We ran r2SCAN with HSE06 band edges on S on Hg's site in MgHgS2 in P3m1 (remark: further charges may be stable) and found that its ZPL energy for hole capture by the 0 charge state is 0.92 eV, its d_FC (hole capture, initial charge state 0) is 0.53 eV, its mean phonon energy of the q → q + 1 hole-capture transition with q = 0 is 19 meV and its classical barrier ΔE_b for non-radiative hole capture in the 0 charge state is 0.07 eV.

We ran r2SCAN meta-GGA on ordered Ta0.75Nb0.25 in P4/mmm, #123 and found that its mean atomic volume is 18.1 A^3/atom.

We ran r2SCAN+rVV10 on Na3Er2BiTe6 in C2/m, #12 (remark: 4f levels left out) and found that its E_hull is 5 meV atom⁻¹, its ρ is 6.12 g/cm3 and its formation enthalpy with spin-orbit coupling is -1.214 eV atom⁻¹.

When Ti3SnN2 in P6_3/mmc, #194 is calculated with r2SCAN meta-GGA, the reflectivity (450 nm) is 50 %, the reflectivity (550 nm) is 61 %, the reflectivity (633 nm) is 63 % and the reflectivity (650 nm) is 63 %.

When CaCu2Ge2 in I4/mmm is calculated with r2SCAN meta-GGA, the electrical resistivity along the a axis at 300 K is 12 micro-ohm cm and the ρ (I ∥ c) at 300 K is 7.3 micro-ohm cm.

When YZnSi in P6_3/mmc, #194 is calculated with r2SCAN meta-GGA, the wavelength of the reflectance dip is 400 nm and the reflectance at the dip is 38 %.

When LaMnN2 in P1, #1 is calculated with r2SCAN meta-GGA, the n(N 2p) per atom summed over filled states is 4.1 and the VBM-referenced center of mass of the occupied N 2p partial DOS is -3.79 eV.

When pseudobrookite magnesium dititanate is calculated with DFT-LDA, the calculated direct band gap is 2.799 eV. Experiment gives MgTi2O5 (Cmcm) a band gap of 3.6 eV (298 K).

We ran DD-RSH-CAM on interstitial H in BaBi2O4 in C2/m and found that its trap level E_t − E_v (-/+) is 4.08 eV and its trap depth E_c − E_t (-/+) is 0.46 eV.

When La2AtBr5 in Pm is calculated with r2SCAN+rVV10, the VBM-referenced center of mass of the occupied Br 4p partial DOS is -2.15 eV.

We ran HSE12 on a (010)-oriented surface of SrBiO2Br in P2_1/m, #11 (d_slab = 8.5 Å) and found that its calculated direct band gap is 4.615 eV.

We ran r2SCAN+D3(BJ)-ATM on rhombohedral Ba2BiSbO6 and found that its static k value is 29.3.

When MoPt2Se2S3Te in P1, #1 is calculated with DFT-LDA (remark: doubtful: it includes the strain energy of another functional's geometry), the ΔE_f is -0.38 eV atom⁻¹.

When PrFeSi in P4/nmm is calculated with r2SCAN meta-GGA, the highest spin magnetic moment μ_spin in any atom-centred sphere with 4f moments left out is 2.44 Bohr magnetons.

When diffusion of interstitial Ca in cubic pyrochlore calcium pyrotantalate (ion charge: 2, path: the easiest) is calculated with HSE06 on a learned potential's paths, the migration energy barrier is 1.13 eV.

We ran r2SCAN+rVV10 with HSE06 band edges on substitutional La on the Hg site (La_{Hg}) in ordered Mg0.25Hg0.25Cd0.5S in I-42m, #121 (at the allowed chemical potentials that minimize its formation energy) and found that its E_form (E_F at midgap) is 1.07 eV.

We ran r2SCAN+rVV10 on the (21-30) surface of Li3In3Sn5 in P63mc and found that its electron work function is 4.34 eV.

We ran r2SCAN meta-GGA on Sr2LaCu6 in P6/mmm, #191 and found that its ω_p is 4.39 eV, its root-mean-square Fermi velocity is 5.19 ×10⁵ m/s, its ρ_0λ product is 14.7 ×10⁻¹⁶ Ω m², its ω_p,min is 3.81 eV, its plasma frequency along the direction where it is highest is 4.65 eV and its resistivity scaling figure of merit ρλ for the best axis is 13.9 ×10⁻¹⁶ Ω m².

We ran r2SCAN+rVV10 on Sr5Sb3F in I4/mcm, #140 (at 300 kelvin) and found that its median mean free path (MFP) of heat-conducting phonons is 8.7 nm, its median speed of heat-carrying phonons is 1.7 km s⁻¹ and its median lifetime of heat-carrying phonons is 5.1 ps.

When the Si(001)/Zr5Si3 interface, with interfacial O is calculated with r2SCAN with HSE06 band edges (remark: this method failed its lab check), the Schottky barrier height for electrons is 0.35 eV and the Schottky barrier height for holes is 0.77 eV.

We ran r2SCAN meta-GGA on Nb3Fe8Zn in R3m and found that its DOS at the Fermi level is 0.82 per eV per atom.

We ran r2SCAN+rVV10 on Cs3Tl2MgBr9 in P-3m1, #164 and found that its imaginary part of the interband dielectric function at 3 eV is 1.2 and its imaginary part of the interband dielectric function at 5 eV is 0.50.

We ran r2SCAN+U on Cu3Sc2(SeO3)6 in P2_1/c, #14 and found that its EFG V_zz (Sc) is 2.04 ×10²¹ V/m², its EFG asymmetry parameter η at the Sc site is 0.22, its modulus of the scandium nuclear quadrupole coupling e²Qq/h is 10.9 MHz and its highest ν_NQR(Sc) is 2.32 MHz.

When electrons in Ba3Ir(CN)3 in P63/m is calculated with HSE06+SOC, the S at carrier concentration 1e+18 cm⁻³ and T = 600 K is -538 μV/K, the S at carrier concentration 1e+19 cm⁻³ and T = 600 K is -341 μV/K and the S at carrier concentration 1e+20 cm⁻³ and T = 600 K is -160 μV/K.